First-principles data

Formula  Symmetry  Case  Theory  Remark  Formation energy ΔE<sub>f</sub> with the Fermi level at the center of the bandgap [eV]
ErKO<sub>2</sub>  #166  Ba<sub>K</sub>, at the allowed chemical potentials that minimize its formation energy  r²SCAN with HSE06 band edges  further charges may be stable  -0.32
HfScCuS<sub>4</sub>  #74  F<sub>S</sub>, Wyckoff position 8i (0.24, 0.25, 0.01), at the chemical potential limit that most favours the defect  r²SCAN with HSE06 band edges  further charges may be stable  0.36